First-principles data

Calculations on Cs2WI6 (Fm-3m) with r2SCAN+U+rVV10 yield a cell volume V of 1509 Å³, a number of atoms in the cell of 36 and a volume per atom of 41.91 Å³.
Calculations on Au2ZnSiO4 (I-4) with DFT-r2SCAN yield a unit cell volume (Z = 2) of 210.3 Å³ and a volume per atom of 13.15 Å³.
Calculations on antifluorite Mg2Si with LAK yield a unit cell volume of 251.8 Å³ and a number of formula units Z of 4.
With r2SCAN+D3(BJ), we obtain for SrHfAs2O8 (P-3m1) a unit-cell volume (Z = 1) of 179.1 Å³.
Calculations on Sc2CF2 (P-3m1) with HSE06+D3 yield a unit cell volume of 63.09 Å³ and a number of atoms in the cell of 5.
With DFT-r2SCAN, we obtain for CsScCdF6 (P312) a unit cell volume of 183.9 Å³ and a number of atoms in the cell of 9.
Calculations on FePd5As (P4/mmm) with DFT-r2SCAN yield a conventional cell volume (Z = 1) of 107.2 Å³.
Calculations on Sc2V2C3 (C2/m) with DFT-r2SCAN yield a conventional cell volume of 171.8 Å³, a number of atoms in the cell of 14 and a volume per atom of 12.27 Å³.
With DFT-r2SCAN, we obtain for MoO3 (P4/nmm) a volume of the unit cell (Z = 2) of 113.3 Å³.
With PW91, we obtain for KLiTaNbO6 (R3) a conventional cell volume (hexagonal axes) of 383.5 Å³, a number of formula units Z of 3 and a volume per atom of 12.78 Å³.
Calculations on Ba5Al2Sn5 (C2/m) with DFT-r2SCAN yield a unit cell volume of 883.9 Å³ and a number of atoms in the cell of 24.
With r2SCAN+D4, we obtain for BiF5 (C2/c) a conventional cell volume of 339.8 Å³, a number of formula units Z of 4 and a volume per atom of 14.16 Å³.
Calculations on TaCo3 (P63/mmc) with DFT-r2SCAN yield a volume of the conventional unit cell of 284.2 Å³, a number of formula units Z of 6 and a volume per atom of 11.84 Å³.
With SCAN+rVV10, we obtain for Hf3Ti6CN2 (C2/m) a volume of the conventional unit cell (Z = 2) of 355.8 Å³.
Calculations on RbLi2F3 (I4/mmm) with r2SCAN+D3(BJ) yield a cell volume V of 142.4 Å³ and a number of atoms in the cell of 12.
With rVV10, we obtain for cubic perovskite SrGeO3 a volume of the unit cell of 58.25 Å³ and a number of atoms in the cell of 5.